W<sub>2</sub>MoSi<sub>6</sub> in C222 / MACE-MPA-0 (machine-learned potential) / cell volume V (18 atoms) 241.4 Å³ / volume per atom 13.41 Å³
CuAu-ordered Ga<sub>2</sub>AsP in P-4m2 / PBEsol / cell volume V 85.31 Å³ / number of formula units Z 1
AlSCl in R3m / HSE06+D3 / cell volume V (hexagonal axes) 214.6 Å³ / number of atoms in the cell 9 / volume per atom 23.85 Å³
calcium orthostannate in Pbam / HSE06 / cell volume V (Z = 2) 182.1 Å³ / volume per atom 13.01 Å³
Mg<sub>3</sub>Rh<sub>2</sub>Ag<sub>3</sub> in P-62m / r2SCAN / cell volume V (Z = 1) 135.0 Å³
RaPuO<sub>4</sub> in Pbcm / r2SCAN+U / cell volume V (Z = 4) 397.7 Å³ / volume per atom 16.57 Å³
AlSO2Cl3 in P-1 / r2SCAN+D4 / cell volume V 312.6 Å³ / number of formula units Z 2
HfNiGa in P-62m / r2SCAN / cell volume V 136.5 Å³ / number of formula units Z 3 / volume per atom 15.16 Å³
CoAg<sub>3</sub> in Pmmm / MACE-MPA-0 (machine-learned potential) / cell volume V (4 atoms) 65.29 Å³
La<sub>4</sub>Bi<sub>3</sub>Te in P2/c / MACE-MPA-0 (machine-learned potential) / cell volume V (Z = 2) 584.0 Å³
Cd3Pb in R-3m / MACE-MPA-0 (machine-learned potential) / cell volume V (hexagonal axes, Z = 3) 312.0 Å³
InBNSb in Pmm2 / vdW-DF-C09 / cell volume V 146.3 Å³ / number of formula units Z 2